First-principles data

Formula, Space group, Method, Result
PdAuF₅, "Cm, no. 8", r2SCAN, cell volume V (28 atoms) 446.9 Å³
EuGa₄, "I4/mmm, no. 139", r2SCAN, unit-cell volume (Z = 2) 201.7 Å³
ZrTi₃C₂, "P3̄m1, no. 164", r2SCAN, volume of the conventional unit cell 172.4 Å³; number of formula units Z 2
lithium metasilicate, "Cmc2₁, no. 36", r2SCAN, unit cell volume (Z = 4) 233.1 Å³
AlZrSiN, "P6₃mc, no. 186", SCAN+rVV10, unit cell volume 107.5 Å³; number of formula units Z 2
K₂AgF₆, "I4/mmm, no. 139", r2SCAN, volume of the conventional unit cell (18 atoms) 282.8 Å³; volume per atom 15.71 Å³
Ti3Ta3Al2C4, P-3m1, optB86b-vdW, unit cell volume (12 atoms) 155.5 Å³
potassium manganese chloride, "Pnma, no. 62", r2SCAN, unit cell volume (20 atoms) 489.0 Å³; volume per atom 24.45 Å³
ReMoO₆, "P4/mmm, no. 123", PBEsol, cell volume (Z = 1) 106.9 Å³
Zn₆Ag₂B, "Fm3̄m, no. 225", optB86b-vdW, cell volume V 529.8 Å³; number of formula units Z 4
Nb2Re, I4/mmm, r2SCAN, unit cell volume 100.8 Å³; number of formula units Z 2
Na₂NiZr(P₂O₇)₂, "P1, no. 1", r2SCAN+U, volume of the unit cell 264.2 Å³; number of formula units Z 1
SrAl₂SiN₄, "Pc, no. 7", r2SCAN, volume of the unit cell (16 atoms) 195.5 Å³
AuInS2, P3m1, PBEsol, unit cell volume 97.03 Å³; number of formula units Z 1; volume per atom 24.26 Å³
CaNiCu₂, "R3m, no. 160", PET-OMat-S (machine-learned potential), unit cell volume (hexagonal axes) 212.8 Å³; number of formula units Z 3
AlBN₂, "Pmn2₁, no. 31", PBEsol, unit cell volume (Z = 2) 63.97 Å³; volume per atom 7.996 Å³